crystal; space group; theory; result
NiSi₂Tm; Cmcm; r²SCAN; "thulium 5d occupation number per atom 2.3; occupied Tm 5d band center relative to the Fermi level -3.17 eV; nickel 3d occupation number per atom 8.9; occupied Ni 3d band center relative to the Fermi level -2.77 eV; silicon 3p occupation number per atom 3.0; occupied Si 3p band center relative to the Fermi level -4.02 eV"
Ge₂LaMn₂; I4/mmm; r²SCAN; "germanium 4s occupation number per atom 1.4; occupied Ge 4s band center relative to the Fermi level -9.02 eV; germanium 4p occupation number per atom 3.3; occupied Ge 4p band center relative to the Fermi level -2.93 eV"
Y3Mg3Ag2Ga; P-62m; r²SCAN; "gallium 4p occupation number per atom 3.4; occupied Ga 4p band center relative to the Fermi level -2.07 eV"
La2MgRh4Si3; P-4m2; r²SCAN; "silicon 3p occupation number per atom 2.8; occupied Si 3p band center relative to the Fermi level -3.52 eV"
Ge₆Nb₂Ti; C222; r²SCAN; "titanium 3d occupation number per atom 3.0; occupied Ti 3d band center relative to the Fermi level -1.85 eV; niobium 4d occupation number per atom 4.5; occupied Nb 4d band center relative to the Fermi level -2.57 eV; germanium 4s occupation number per atom 1.4; occupied Ge 4s band center relative to the Fermi level -8.70 eV"
BaGa₂GeO₆; C2/c; r²SCAN; "germanium 4s occupation number per atom 0.5; occupied Ge 4s band center relative to the valence band maximum -7.28 eV; germanium 4p occupation number per atom 1.0; occupied Ge 4p band center relative to the valence band maximum -4.02 eV; oxygen 2p occupation number per atom 5.1; occupied O 2p band center relative to the valence band maximum -1.99 eV"
AuBaGe₂In; I4mm; r²SCAN; "indium 5p occupation number per atom 2.3; occupied In 5p band center relative to the Fermi level -3.37 eV; germanium 4s occupation number per atom 1.6; occupied Ge 4s band center relative to the Fermi level -8.11 eV; germanium 4p occupation number per atom 3.0; occupied Ge 4p band center relative to the Fermi level -2.85 eV"
CaF₆HgNa₂; R3; r²SCAN; "mercury 5d occupation number per atom 9.9; occupied Hg 5d band center relative to the valence band maximum -3.37 eV; fluorine 2p occupation number per atom 5.8; occupied F 2p band center relative to the valence band maximum -1.67 eV"